First-principles data

Calculations on rhombohedral YGaH$_{6}$ (space group #166) with PET-OMAD-S (machine-learned potential) yield a unit cell volume (hexagonal axes) of 191.2 Å³ and a number of atoms in the cell of 24.
Calculations on RbInSnCl6 (space group Pna21) with HSEsol yield a unit cell volume (Z = 4) of 1205 Å³.
With MACE-MPA-0 (machine-learned potential), we obtain for tetragonal Sr$_{2}$RuNbO$_{6}$ (space group #87) a unit cell volume (20 atoms) of 261.4 Å³.
With r²SCAN, we obtain for tetragonal Ta$_{4}$NbGe$_{3}$ (space group #140) a unit cell volume (Z = 4) of 527.4 Å³.
With LDA, we obtain for tetragonal Pb$_{4}$As$_{2}$O (space group #107) a unit cell volume of 353.8 Å³ and a number of atoms in the cell of 14.
With LDA, we obtain for rhombohedral ZrSSe (space group #160) a unit cell volume (hexagonal axes) of 199.7 Å³, a number of atoms in the cell of 9 and a volume per atom of 22.19 Å³.
With PET-OMat-S (machine-learned potential), we obtain for monoclinic SiGe (space group #8) a unit cell volume (24 atoms) of 527.1 Å³ and a volume per atom of 21.96 Å³.
Calculations on monoclinic HfMoGe$_{4}$ (space group #12) with SG4 yield a unit cell volume (Z = 2) of 192.6 Å³ and a volume per atom of 16.05 Å³.
Calculations on tetragonal K$_{2}$MnI$_{5}$Br (space group #107) with r²SCAN yield a unit cell volume of 683.6 Å³, a number of formula units Z of 2 and a volume per atom of 37.98 Å³.
Calculations on orthorhombic AuZn$_{2}$ (space group #62) with r²SCAN yield a unit cell volume (12 atoms) of 185.6 Å³.
Calculations on monoclinic YO$_{2}$ (space group #12) with r²SCAN yield a unit cell volume of 154.6 Å³ and a number of formula units Z of 4.
With GGA-PBEsol, we obtain for cubic rhodium (Rh) (space group #225) a unit cell volume of 53.97 Å³, a number of atoms in the cell of 4 and a volume per atom of 13.49 Å³.
Calculations on Nb2Se9 (space group P-1) with r²SCAN+rVV10 yield a unit cell volume of 571.1 Å³ and a number of atoms in the cell of 22.
Calculations on hexagonal SmNiGa (space group #189) with r²SCAN yield a unit cell volume of 164.4 Å³ and a number of atoms in the cell of 9.
With HSE, we obtain for ilmenite-type CuVO$_{3}$ (space group #148) a unit cell volume (hexagonal axes, Z = 6) of 306.1 Å³.
Calculations on cubic potassium hexafluorocuprate(III) (K$_{3}$CuF$_{6}$) (space group #225) with r²SCAN yield a unit cell volume (Z = 4) of 648.8 Å³.
Calculations on rhombohedral Ti$_{2}$RhNiSb$_{2}$ (space group #160) with GGA-PBEsol yield a unit cell volume (hexagonal axes, Z = 3) of 320.2 Å³.
Calculations on CsNiCoCl6 (space group P312) with r²SCAN+U+rVV10 yield a unit cell volume (9 atoms) of 247.1 Å³ and a volume per atom of 27.46 Å³.
Calculations on orthorhombic TaGa$_{2}$ (space group #62) with r²SCAN yield a unit cell volume (Z = 4) of 190.6 Å³ and a volume per atom of 15.88 Å³.
With r²SCAN, we obtain for monoclinic copper(I) tetrafluoroborate (CuBF$_{4}$) (space group #14) a unit cell volume (Z = 4) of 284.9 Å³.
With r²SCAN+SOC, we obtain for hexagonal Sn$_{2}$CSi (space group #187) a unit cell volume (Z = 2) of 172.2 Å³ and a volume per atom of 21.53 Å³.
Calculations on tetragonal PbCdO$_{2}$ (space group #123) with PET-OMat-S (machine-learned potential) yield a unit cell volume (Z = 1) of 64.18 Å³ and a volume per atom of 16.04 Å³.
Calculations on rhombohedral Ni$_{2}$O(O$_{2}$) (space group #166) with r²SCAN+U yield a unit cell volume (hexagonal axes) of 140.2 Å³ and a number of formula units Z of 3.
With r²SCAN+U, we obtain for rhombohedral RbNa$_{2}$CeBr$_{6}$ (space group #146) a unit cell volume (hexagonal axes) of 1058 Å³, a number of atoms in the cell of 30 and a volume per atom of 35.27 Å³.
With r²SCAN+D3(BJ), we obtain for tetragonal Hf$_{6}$ZrTiN$_{2}$ (space group #123) a unit cell volume of 176.8 Å³ and a number of atoms in the cell of 10.
Calculations on hexagonal Hf$_{5}$ZnSb$_{3}$ (space group #193) with r²SCAN yield a unit cell volume (18 atoms) of 363.8 Å³ and a volume per atom of 20.21 Å³.
With r²SCAN, we obtain for Mg8CrPd40Sb7 (space group I4/mmm) a unit cell volume (112 atoms) of 1877 Å³.
Calculations on tetragonal Ge$_{3}$Si$_{5}$ (space group #121) with SevenNet-0 (machine-learned potential) yield a unit cell volume of 344.2 Å³ and a number of formula units Z of 2.
With AM05, we obtain for wurtz-stannite Cu$_{2}$MgSiS$_{4}$ a unit cell volume (Z = 2) of 294.7 Å³ and a volume per atom of 18.42 Å³.
Calculations on orthorhombic potassium hydroxide (KOH) (space group #36) with r²SCAN+rVV10 yield a unit cell volume of 158.4 Å³ and a number of atoms in the cell of 12.
Calculations on Ti3SeTe5 (space group P3m1) with rev-vdW-DF2 yield a unit cell volume of 231.1 Å³, a number of atoms in the cell of 9 and a volume per atom of 25.68 Å³.
With vdW-DF2, we obtain for bcc indium a unit cell volume (2 atoms) of 68.49 Å³.